LaCuAlGe2 [No. 119] | r²SCAN | bulk resistivity times mean free path along the axis where the product is largest: 20.8 ×10⁻¹⁶ Ω m²
vanadium(II) phosphate [No. 2] | r²SCAN+U | electron effective mass m_n* (density of states): 3.1 m0 | CB effective density of states at 300 K: 1.3e+20 cm⁻³ | splitting between the lowest CB and the next like-spin CB: 0.02 eV | m_h* (DOS): 24 m0 | effective DOS N_v (T = 300 K): 3e+21 cm⁻³ | E(VB) − E(VB−1) in the spin channel of the valence-band maximum: 0.00 eV
BiCuO3 [Pnma] | r²SCAN + SOC (remark: The undoped crystal's own electrons and holes change the coefficient by 10 μV/K or more up to 10¹⁸ per cm³ at 600 K and up to 10²⁰ at 900 K, and the second set's often at heavier doping and lower temperature too. Those values, of which some even have their sign reversed, hang on the gap, and on giving electrons and holes the same relaxation time. r2SCAN usually makes a gap too narrow) | Seebeck coefficient S_a of the undoped material at 600 K: -510 μV/K | Seebeck coefficient S_a of the undoped material at 900 K: -358 μV/K | intrinsic Seebeck coefficient along the b axis at 600 K: -47 μV/K | thermopower S (undoped, c direction, 600 K): 154 μV/K | thermopower S (undoped, c direction, 900 K): 125 μV/K
Cd3Hg4Se2Te5 [R3m] | SevenNet-0 (machine-learned potential) | incompressibility: 35 GPa
TiMn6Al6 [No. 44] | r²SCAN | E_form: -0.22 eV per atom
ordered Sn0.75Ge0.25 [No. 115] | r²SCAN | lightness in the CIE L*a*b* color space: 71 | a* coordinate in CIELAB color space: 1 | b* value: -5 | chroma C*: 5
Rb3Pu3SbSe8 [No. 166] | r²SCAN+rVV10 | DOS at E_F with SOC: 0.75 per eV per atom
h-boron nitride, C_B-Mg_B associate | r²SCAN | metastable charge-state transition level (0/-) referenced to the VBM: 4.44 eV